Simulation summary

## AlIn3Sb4 (I-42m), magnesium-on-aluminum substitution (Mg_Al), growth conditions giving the lowest defect formation energy
r²SCAN+rVV10 with HSE06 band edges results
formation energy with Fermi level at valence band top (charge 0): 0.70 eV
formation energy with Fermi level at valence band top (charge -1): 0.72 eV

## InMg2CuS4 (I-42m), copper monovacancy (V_Cu), growth conditions giving the lowest defect formation energy
r²SCAN with HSE06 band edges results
remark: further charges may be stable
formation energy with Fermi level at valence band top (charge 0): 1.21 eV
formation energy with Fermi level at valence band top (charge -1): 1.66 eV

## CdK2O2 (Pbcn), holmium-on-cadmium substitution (Ho_Cd), growth conditions giving the lowest defect formation energy
r²SCAN with HSE06 band edges results
formation energy with Fermi level at valence band top (charge +1): -0.99 eV
formation energy with Fermi level at valence band top (charge 0): 1.68 eV

## BaMg(CO3)2 (barium magnesium carbonate) (R-3), lithium-on-magnesium substitution (Li_Mg), growth conditions giving the lowest defect formation energy
r²SCAN with HSE06 band edges results
remark: further charges may be stable
formation energy with Fermi level at valence band top (charge 0): 1.06 eV
formation energy with Fermi level at valence band top (charge -1): 2.50 eV

## TiMg3BaN4 (Cm), carbon-on-nitrogen substitution (C_N), Wyckoff 2a (0.62, 0, 0.37), at the chemical potential limit that most favors the defect
r²SCAN with HSE06 band edges results
formation energy with Fermi level at valence band top (charge +1): 1.55 eV
formation energy with Fermi level at valence band top (charge 0): 2.10 eV
formation energy with Fermi level at valence band top (charge -1): 3.35 eV

## Rb2PtCl6 (rubidium chloroplatinate) (Fm-3m), chlorine interstitial (Cl_i), growth conditions giving the lowest defect formation energy
r²SCAN+rVV10 with HSE06 band edges results
formation energy with Fermi level at valence band top (charge +1): 0.92 eV
formation energy with Fermi level at valence band top (charge 0): 2.86 eV
formation energy with Fermi level at valence band top (charge -1): 4.19 eV

## In2AgSbTe2 (Cmc2_1), antimony monovacancy (V_Sb), growth conditions giving the lowest defect formation energy
r²SCAN+rVV10 with HSE06 band edges results
formation energy with Fermi level at valence band top (charge 0): 0.93 eV
formation energy with Fermi level at valence band top (charge -1): 1.00 eV

## α-tellurium(IV) oxide (P4_12_12), aluminum-on-tellurium substitution (Al_Te), growth conditions giving the lowest defect formation energy
r²SCAN with HSE06 band edges results
remark: further charges may be stable
formation energy with Fermi level at valence band top (charge -1): 3.60 eV
formation energy with Fermi level at valence band top (charge -3): 10.96 eV

## o-trizirconium tetranitride, nitrogen interstitial (N_i), equilibrated with the crystal's decomposition phases
r²SCAN with HSE06 band edges results
remark: further charges may be stable
formation energy with Fermi level at valence band top (charge +3): 1.59 eV
formation energy with Fermi level at valence band top (charge +2): 2.09 eV
formation energy with Fermi level at valence band top (charge +1): 2.60 eV
formation energy with Fermi level at valence band top (charge 0): 3.93 eV
formation energy with Fermi level at valence band top (charge -1): 4.71 eV
formation energy with Fermi level at valence band top (charge -2): 7.29 eV

## Al3GaN4 (Pm), nitrogen-on-gallium antisite (N_Ga), growth conditions giving the lowest defect formation energy
r²SCAN with HSE06 band edges results
formation energy with Fermi level at valence band top (charge -4): 24.44 eV

## GaCu2BS4 (I-4), magnesium-on-copper substitution (Mg_Cu), 2c site at fractional coordinates (0, 0.5, 0.25), growth optimized for forming this defect
r²SCAN with HSE06 band edges results
formation energy with Fermi level at valence band top (charge +1): 0.02 eV
formation energy with Fermi level at valence band top (charge -1): 4.71 eV

## DyRbO2 (R-3m), nitrogen-on-oxygen substitution (N_O), growth conditions giving the lowest defect formation energy
r²SCAN with HSE06 band edges results
formation energy with Fermi level at valence band top (charge +2): 0.33 eV
formation energy with Fermi level at valence band top (charge +1): 0.94 eV
formation energy with Fermi level at valence band top (charge 0): 2.35 eV
formation energy with Fermi level at valence band top (charge -1): 4.78 eV